Computed values

With r²SCAN, we obtain for Y3Co2Al3 (space group No. 62) a distance to the convex hull of 53 meV per atom, an E_coh of 4.43 eV/atom, a N(EF) of 0.76 per eV per atom, a Sommerfeld constant without mass enhancement of 14.24 mJ/(mol K²) and a mass density of 4.81 g/cc.

With r²SCAN, we obtain for LaIr4Si2 (space group P42/mnm) a distance to the convex hull of 95 meV per atom, an E_coh of 6.77 eV/atom, a N(EF) of 0.46 per eV per atom, a Sommerfeld constant without mass enhancement of 7.56 mJ/(mol K²), a mass density of 14.06 g/cc and a formation energy with SOC of -0.793 eV/atom.

Calculations on Cu2S (space group No. 44) with r²SCAN yield a distance to the convex hull of 66 meV per atom, an E_coh of 3.74 eV/atom, a N(EF) of 0.005 per eV per atom, a Sommerfeld constant without mass enhancement of 0.036 mJ/(mol K²) and a mass density of 5.81 g/cc. As measured, Cu2S (chalcocite, P21/c) has a density of 5.65 g/cm³ (298 K). As measured, Cu2S (phase not stated) has a cohesive energy of 3.55 eV per atom (heats of formation).

With r²SCAN, we obtain for Sr2PtGa (space group No. 11) a distance to the convex hull of 11 meV per atom, an E_coh of 3.76 eV/atom, a N(EF) of 0.51 per eV per atom, a Sommerfeld constant without mass enhancement of 4.80 mJ/(mol K²), a mass density of 6.30 g/cc and a formation energy with SOC of -0.714 eV/atom.

Calculations on Sc2Pd2Ag (space group No. 127) with r²SCAN yield a distance to the convex hull of 29 meV per atom, an E_coh of 4.53 eV/atom, a N(EF) of 0.71 per eV per atom, a Sommerfeld constant without mass enhancement of 8.45 mJ/(mol K²) and a mass density of 7.41 g/cc.

Calculations on Na2Cu2MnS4 (space group No. 12) with r²SCAN yield a distance to the convex hull of 43 meV per atom, an E_coh of 3.60 eV/atom, a N(EF) of 0.44 per eV per atom, a Sommerfeld constant without mass enhancement of 9.27 mJ/(mol K²) and a mass density of 3.68 g/cc.

Calculations on BaCa2MgAu4 (space group No. 166) with r²SCAN yield a distance to the convex hull of 75 meV per atom, an E_coh of 3.42 eV/atom, a N(EF) of 0.57 per eV per atom, a Sommerfeld constant without mass enhancement of 10.80 mJ/(mol K²), a mass density of 8.37 g/cc and a formation energy with SOC of -0.716 eV/atom.

Calculations on Ti4Cr2Al3C3 (space group No. 15) with r²SCAN yield a distance to the convex hull of 109 meV per atom, an E_coh of 5.52 eV/atom, a N(EF) of 0.39 per eV per atom, a Sommerfeld constant without mass enhancement of 11.0 mJ/(mol K²) and a mass density of 4.46 g/cc.